* Ta2BBi (space group Cmcm): r2SCAN unit cell volume 296.5 Å³, number of formula units Z 4
* YAgTe2 (space group P3m1): r2SCAN volume of the unit cell 127.8 Å³, number of atoms in the cell 4
* TmScS3 (space group R-3): r2SCAN unit cell volume (hexagonal axes, 30 atoms) 679.5 Å³
* CaHfNbIr2 (space group I-4m2): revTPSS volume of the conventional unit cell 209.4 Å³, number of atoms in the cell 10, volume per atom 20.94 Å³
* AsOBr (space group P21): r2SCAN+D4 unit cell volume (6 atoms) 161.3 Å³, volume per atom 26.88 Å³
* KVF6 (space group R-3m): r2SCAN unit-cell volume (hexagonal axes) 340.8 Å³, number of atoms in the cell 24, volume per atom 14.20 Å³
* CdHg2Zn2S5 (space group C2221): PBEsol conventional cell volume (40 atoms) 907.2 Å³, volume per atom 22.68 Å³
* La12AgIn3 (space group P4/mmm): r2SCAN conventional cell volume (16 atoms) 517.8 Å³, volume per atom 32.36 Å³
* Rb2MoSe4 (space group Pnma): r2SCAN+rVV10 unit-cell volume 913.9 Å³, number of formula units Z 4
* Hf2Zr2NbN5 (space group R-3m): PBEsol volume of the conventional unit cell (hexagonal axes, Z = 3) 340.9 Å³
* beta-ZnC2O4: r2SCAN+D4 unit cell volume (14 atoms) 142.2 Å³, volume per atom 10.16 Å³
* HfTeSe (space group Cm): r2SCAN+rVV10 cell volume V (18 atoms) 513.4 Å³